{"compound": "In1 La1 Zn2", "system": "(001)-oriented film, approximately 8 Å thick, indexed in the ordered unit cell, with Cd on the outermost In sites", "method": "vdW-DF2", "density of states within about 0.2 eV of the Fermi level [states/eV per atom]": 0.864}
{"compound": "S1 Se2 Te3 Zn6", "space_group": "Pm", "system": "neutral selenium vacancy (site 1 of 2), 24-atom host supercell, chemical potentials taken from the elemental phases", "method": "LDA", "remark": "doubtful: it includes the strain energy of another functional's geometry", "formation energy [eV]": 3.64}
{"compound": "Ag5 Ir1 La6", "space_group": "Cmmm", "method": "r2SCAN", "states at the Fermi level [per eV per atom]": 0.87}
{"compound": "C5H5BBrF4N", "space_group": "C2/c", "method": "r²SCAN+rVV10", "formation energy [eV/atom]": -0.98}
{"compound": "RuCuSn4", "space_group": "I4/mcm", "method": "r2SCAN", "colour CIELAB (L*)": 79, "colour CIELAB (a*)": -1, "colour CIELAB (b*)": -1, "colour CIELAB (C*)": 1}
{"compound": "La2 O1 S2(0 1 0) surface", "space_group": "Cmc21", "system": "thickness t = 22.9 Å", "method": "PBEsol", "surface ionization energy [eV]": 4.71}
{"compound": "Si0.28125Ge0.71875/Si0.71875Ge0.1875Sn0.09375 heterostructure, (110) orientation, at the in-plane lattice constant of Si", "method": "HSE06 + SOC", "electron barrier from the first layer into the second [eV]": -0.274, "hole barrier from the first layer into the second [eV]": 0.172, "theoretical first layer's gap [eV]": 0.469, "theoretical second layer's gap [eV]": 0.366}
{"compound": "Se6 Sn2 Ti1", "space_group": "R-3", "method": "r²SCAN+D3(BJ)", "remark": "doubtful: it relaxed to a cell whose proportions differ from the given one's by over 8%", "density of states within about 0.2 eV of the Fermi level [states/eV per atom]": 0.182, "shear modulus (Hill average) [GPa]": 17.61, "Young's modulus (Hill average) [GPa]": 44.69, "elastic constant C11 [GPa]": 101.4, "elastic constant C12 [GPa]": 31.91, "elastic constant C13 [GPa]": 16.41}
{"compound": "Pnma Li3PO4(100) on 4H SiC(10-10)", "method": "r²SCAN+rVV10", "work of separation [J/m²]": 1.13, "shortest distance across [Å]": 1.81, "interface dipole [eV]": -1.92}
{"compound": "Ga1 Rh4 Sn1 Zn2", "space_group": "P4/mmm", "method": "r2SCAN", "reflectance (450 nm) [%]": 47, "reflectance (550 nm) [%]": 52, "reflectance (633 nm) [%]": 50, "reflectance (650 nm) [%]": 50}
{"compound": "B3 Er1 Mo1", "space_group": "P21/m", "method": "r2SCAN", "elastic constant (C44) [GPa]": 186, "elastic constant (C55) [GPa]": 148, "elastic constant (C66) [GPa]": 171, "elastic constant (C15) [GPa]": -17.6, "elastic constant (C25) [GPa]": 1.2, "elastic constant (C35) [GPa]": 37.5}
{"compound": "Mo2 V2 W1", "space_group": "R-3m", "method": "PBEsol", "remark": "without LO-TO splitting", "highest zone-center phonon [cm-1]": 281}
{"compound": "P1 V1 Zr1", "space_group": "P4/nmm", "method": "r2SCAN", "shear modulus [GPa]": 76.5, "Young's modulus [GPa]": 201, "Poisson ratio": 0.32, "density [g/cm³]": 6.24, "hydrostatic bulk modulus [GPa]": 183, "universal anisotropy index": 6.3}
{"compound": "Ga1 Pd2 Sr1 Zn1", "space_group": "I-4m2", "method": "r2SCAN", "mean Bader charge (Sr) [e]": 1.41, "mean Bader charge (Pd) [e]": -0.94, "mean Bader charge (Zn) [e]": 0.23, "mean Bader charge (Ga) [e]": 0.24}
{"compound": "YSb4Te7", "space_group": "P-3m1", "system": "neutral H interstitial, 36-atom cell, from the pure elements", "method": "HSE06+D3(BJ)", "remark": "doubtful: it includes the strain energy of another functional's geometry", "formation energy [eV]": -0.15}
{"compound": "defect chalcopyrite MnGa2Se4(1 0 0) surface", "method": "r2SCAN", "surface ionization energy [eV]": 5.93}
{"compound": "ordered MnAs0.25P0.75", "space_group": "Pmm2", "method": "r2SCAN", "states at the Fermi level [per eV per atom]": 0.44}
{"compound": "K3 O8 P2 Tb1", "space_group": "P21/m", "system": "300 K", "method": "r2SCAN", "frequency below which heat is carried in 100 nm grains (50%) [cm-1]": 56, "frequency below which heat is carried in 100 nm grains (90%) [cm-1]": 199}
{"compound": "Fe1 Mg30 O32 Zn1", "space_group": "P4/mmm", "system": "300 K", "method": "r²SCAN+U", "lattice thermal conductivity within one 100 nm grain (a) [W/(m K)]": 11, "lattice thermal conductivity within one 100 nm grain (b) [W/(m K)]": 11, "lattice thermal conductivity within one 100 nm grain (c) [W/(m K)]": 12}
{"compound": "Br6 Li2 P1 Tl1", "space_group": "R-3", "method": "DD-r²SCANH", "theoretical band gap [eV]": 3.59}
{"compound": "As1 In5 P3 Sb1", "space_group": "Cm", "system": "+1.5% equibiaxial strain in (001)", "method": "PBEsol", "lowest optical phonon at the zone centre (negative if imaginary) [cm⁻¹]": 41.67}
{"compound": "Ca1 La1 Pd2 Zn2", "space_group": "P-3m1", "method": "r2SCAN", "field gradient Vzz (Ca) [×10²¹ V/m²]": -0.77, "field gradient's asymmetry (Ca)": 0.00, "quadrupole coupling size (Ca) [MHz]": 0.757, "highest NQR line (Ca) [MHz]": 0.162, "field gradient Vzz (La) [×10²¹ V/m²]": -4.34, "field gradient's asymmetry (La)": 0.00}
{"compound": "Ba2 H1 O3 Sc1", "space_group": "I4mm", "system": "300 K", "method": "r2SCAN", "frequency below which heat is carried (50%) [cm-1]": 47, "frequency below which heat is carried (90%) [cm-1]": 301}
{"compound": "ordered BI2Br", "space_group": "Pm", "method": "r²SCAN+rVV10", "mean Bader basin volume (B) [Å³]": 8.9, "mean Bader basin volume (I) [Å³]": 46.9, "mean Bader basin volume (Br) [Å³]": 40.8}
{"compound": "YOF", "space_group": "Pnma", "expt.": "YOF (orthorhombic): refractive index = 1.76 (at 589 nm)", "method": "r2SCAN", "electronic permittivity": 3.29, "ionic permittivity": 9.88, "refractive index": 1.81, "birefringence": 0.051, "reflectance below the gap": 0.084, "electronic polarisability [Å³ per formula unit]": 4.05}
{"compound": "K1 P2 Rh2", "space_group": "I4/mmm", "method": "r2SCAN", "elastic constant (C11) [GPa]": 162, "elastic constant (C12) [GPa]": 76.4, "elastic constant (C13) [GPa]": 24.5, "elastic constant (C33) [GPa]": 59.8, "elastic constant (C44) [GPa]": 18.8, "elastic constant (C66) [GPa]": 102}
{"compound": "Co2 Hf2 In1 Ir2 Zn1", "space_group": "P-4m2", "method": "TPSS", "formation energy [eV/atom]": -0.51}
{"compound": "Li3BiO4", "space_group": "P42/mnm", "method": "r2SCAN", "electron effective mass [m_e]": 0.59}
{"compound": "S6 Sc1 Tl3 Y2", "space_group": "C2/m", "method": "r²SCAN+rVV10", "field gradient Vzz (Y) [×10²¹ V/m²]": 2.04, "field gradient's asymmetry (Y)": 0.20, "field gradient Vzz (Sc) [×10²¹ V/m²]": 0.38, "field gradient's asymmetry (Sc)": 0.38, "quadrupole coupling size (Sc) [MHz]": 2.04, "highest NQR line (Sc) [MHz]": 0.432}
{"compound": "Y2Co2Ga", "space_group": "Cmmm", "method": "r2SCAN", "remark": "doubtful; without LO-TO splitting", "highest zone-center phonon [cm-1]": 297}
{"compound": "Ba3(PO4)2", "space_group": "R-3m", "system": "electrons", "method": "r²SCAN + SOC", "Seebeck coefficient at 600 K (doping 1e+18 per cm³) [μV/K]": -704, "Seebeck coefficient at 600 K (doping 1e+19 per cm³) [μV/K]": -506, "Seebeck coefficient at 600 K (doping 1e+20 per cm³) [μV/K]": -309, "Seebeck coefficient at 600 K (doping 1e+21 per cm³) [μV/K]": -128}
{"compound": "EuPdGa3", "space_group": "Cmcm", "method": "r²SCAN+U", "mean spins with what they induce (Eu) [μB]": 7.07}